compound	symmetry	case	functional	cell volume per atom [Å3/atom]
lithium scandium niobium oxide (LiSc2NbO6)	R3	+1.5% equibiaxial strain in (0001)	PBEsol	12
Rh2Cm2O7	Fd-3m	-	r2SCAN	12